{"compound": "α-elemental boron", "space_group": "#166", "system": "Al_B, 18h site at (0.14, 0.86, 0.14), under the most favorable growth conditions for the defect", "method": "r2SCAN with HSE06 band edges", "formation energy with the Fermi level at midgap [eV]": 2.11}
{"compound": "melt-quenched amorphous Al-Si-O-N (cation ratio Al:Si = 60:40, N/(N+O) = 0.27)", "method": "r2SCAN+rVV10", "remark": "a learned potential made the glass", "ρ [g/cc]": 2.939, "Young's modulus of elasticity [GPa]": 155.491, "average cation coordination number": 4.257, "average bond length [Å]": 1.773, "energy of formation [eV/atom]": -2.541}
{"compound": "P4/mmm TiAlN2(001) [rock salt (100)] on F-43m YNiSb(100)", "method": "r2SCAN+rVV10", "shortest distance across the interface [Å]": 1.90, "dipole-induced potential shift at the interface [eV]": -1.85}
{"compound": "CaYIrGe2", "space_group": "#12", "method": "r²SCAN", "formation energy per atom [eV/atom]": -0.90}
{"compound": "Cr2Pd6Au", "space_group": "#69", "method": "r²SCAN", "volume per atom [Å³/atom]": 15.0}
{"compound": "ScBS3", "space_group": "#12", "method": "r²SCAN", "mass density [g/cc]": 3.040, "average nearest-neighbour interatomic distance [Å]": 2.053, "cell length a [Å]": 10.69, "lattice constant b [Å]": 7.820, "unit-cell edge length c [Å]": 3.975, "β (conventional cell) [degrees]": 92.68}
{"compound": "Ba2Zn6Sn3", "space_group": "#189", "method": "r²SCAN", "C_abs/V of a small sphere in water (400–700 nm) [μm²/μm³]": 11, "C_abs/V of a small sphere in water (700–1350 nm) [μm²/μm³]": 3.7}
{"compound": "amorphous Si80Al20 oxynitride with 80% N", "method": "r2SCAN+rVV10", "remark": "a learned potential made the glass", "site-averaged Al Born charge [e]": 2.77, "site-averaged N Born charge [e]": -2.39, "site-averaged O Born charge [e]": -2.03, "site-averaged Si Born charge [e]": 3.24}
{"compound": "FrLiMgTe2", "space_group": "#119", "method": "r2SCAN+rVV10", "distance to the convex hull [meV/atom]": 0.0, "mass density [g/cc]": 4.99, "formation energy E_f calculated with spin–orbit coupling (SOC) [eV/atom]": -1.242}
{"compound": "AlAsS3Se", "space_group": "#1", "method": "r2SCAN+D3(BJ)", "mean electronic dielectric constant ε∞": 5.368, "polarization-averaged long-wavelength refractive index": 2.317}
{"compound": "Mn2RuRh", "space_group": "#123", "method": "r2SCAN + spin-orbit coupling", "MAE density [MJ/m³]": 1.41, "magneto-crystalline anisotropy energy E_MCA [meV per magnetic atom]": 0.24, "magnetocrystalline anisotropy field μ₀H_A [T]": 2.3, "κ (magnetic hardness)": 0.86, "theoretical maximum energy product [kJ/m³]": 472, "spin magnetisation [T]": 1.54}
{"compound": "Sc2RhAl", "space_group": "#123", "method": "linear response in r2SCAN", "λep (r2SCAN, with any SOC correction)": 0.59}
{"compound": "MnIr6In5", "space_group": "Cmmm", "method": "r²SCAN", "electronic DOS at the Fermi energy [per eV per atom]": 0.19}
{"compound": "GaAl2AsSb2", "space_group": "#8", "method": "r²SCAN", "volume per atom [Å³/atom]": 27.0}
{"compound": "NaAlSe2", "space_group": "#122", "method": "LDA", "remark": "doubtful: it includes the strain energy of another functional's geometry", "formation energy per atom [eV/atom]": -1.01}
{"compound": "La2Pt4GaAs3", "space_group": "#115", "method": "r²SCAN", "ε2 at 0.5 eV excluding the intraband (Drude) term": 61, "ε2 at 0.75 eV excluding the intraband (Drude) term": 32, "ε2 at 1 eV excluding the intraband (Drude) term": 22, "ε2 at 1.25 eV excluding the intraband (Drude) term": 13, "ε2 at 1.5 eV excluding the intraband (Drude) term": 12, "ε2 at 2 eV excluding the intraband (Drude) term": 16}
{"compound": "ZnGaAsS", "space_group": "R3m", "system": "Co on Zn's site", "method": "r2SCAN with HSE06 band edges", "remark": "further charges may be stable", "(0/-) charge transition level above the VBM [eV]": 1.18, "(0/-) charge transition level below the CBM [eV]": 0.73}
{"compound": "Na4Ca2SiP4", "space_group": "#9", "method": "r²SCAN", "m*_DOS (electrons) [mₑ]": 0.38, "effective conduction band density of states (300 K) [cm⁻³]": 6e+18, "energy separation to the next conduction band [eV]": 0.90, "hole effective mass [mₑ]": 1.4, "DOS effective mass m*_DOS (holes) [mₑ]": 2.2, "effective valence band density of states (300 K) [cm⁻³]": 8.4e+19}
{"compound": "Cu5AlGe", "space_group": "#123", "method": "r²SCAN", "bare Drude plasma energy [eV]": 8.04, "lowest principal unscreened plasma frequency [eV]": 7.60, "lowest plasmon excitation energy [eV]": 15.50, "negative of the ratio of the real to the imaginary part of the permittivity at 633 nm": 1.7, "solar absorptance of an opaque sample [%]": 24, "light transmittance τv of a 10 nm layer [%]": 40}
{"compound": "BaMg2Cu2", "space_group": "#139", "method": "HSE12s", "volume per atom [Å³/atom]": 24.9}
{"compound": "cubic YZn (110) contact to chalcopyrite CaGeN2 (110), fit 3", "method": "r2SCAN+rVV10 with HSE06 band edges", "remark": "this method failed a lab check: a barrier's change between two metals on one substrate", "n-SBH [eV]": 2.24, "p-SBH [eV]": 1.77}
{"compound": "Pt6Bi2As", "space_group": "C2/m", "method": "r²SCAN", "bare Drude plasma energy [eV]": 3.63, "lowest principal unscreened plasma frequency [eV]": 3.12, "solar absorptance of an opaque sample [%]": 39, "light transmittance τv of a 10 nm layer [%]": 17, "hyperbolic window width [eV]": 0.00, "average imaginary part of the interband relative permittivity (800–2500 nm)": 44}
{"compound": "Ca3SnTe4", "space_group": "#123", "system": "free carriers (electrons)", "method": "HSE06 + spin-orbit coupling", "highest power factor normalised by the relaxation time at room temperature [×10¹⁰ W/(m K² s)]": 12, "highest power factor normalised by the relaxation time at 600 K [×10¹⁰ W/(m K² s)]": 36, "highest power factor normalised by the relaxation time at 900 K [×10¹⁰ W/(m K² s)]": 66}
{"compound": "Ho2Ti2O7", "space_group": "Fd-3m", "method": "r²SCAN", "electron band mass [mₑ]": 1.30}